Calculated properties

* monoclinic Li4SeO5 [C2/c, no. 15], Mg-on-Li substitution, 8f site at (0.2, 0.34, 0.15): r²SCAN with HSE06 band edges zero phonon line (hole capture at charge 0) 3.44 eV, relaxation energy (hole capture at charge 0) 1.88 eV, mean phonon energy (hole capture at charge 0) 62 meV, lower bound on the Huang Rhys factor (hole capture at charge 0) 30.2, classical barrier to nonradiative capture (hole capture at charge 0) 0.33 eV, emission peak if radiative (hole capture at charge 0) 1.56 eV
* orthorhombic copper(III) oxide [Fdd2, no. 43]: r²SCAN+SOC (remark: The undoped crystal's own electrons and holes change the coefficient by 10 μV/K or more up to 10¹⁸ per cm³ at 300 K, up to 10²⁰ at 600 K and up to 10²¹ at 900 K, and the second set's often at heavier doping and lower temperature too. Those values, of which some even have their sign reversed, hang on the gap, and on giving electrons and holes the same relaxation time. r2SCAN usually makes a gap too narrow. HSE06 gives these bands a gap of 1.52 eV; The holes are so heavy that they may hop rather than move in bands, which the calculation assumes) undoped Seebeck coefficient (a, 300 K) -585 μV/K, undoped Seebeck coefficient (a, 600 K) -329 μV/K, undoped Seebeck coefficient (a, 900 K) -248 μV/K, undoped Seebeck coefficient (b, 300 K) -525 μV/K, undoped Seebeck coefficient (b, 600 K) -305 μV/K, undoped Seebeck coefficient (b, 900 K) -227 μV/K